DFT results

## calcium silver germanide Ca₃Ag₄Ge₄ [Immm], (114) surface plane, top layer Ag, then Ge
DFT-r2SCAN results
surface energy: 0.84 J/m²

## strontium tin sulfide Sr₂SnS₃ [C2/c], (001) surface plane, 11.9 Å thick
DFT-HSE06 results
remark: doubtful: it includes the strain energy of another functional's geometry
surface energy: 0.40 J/m²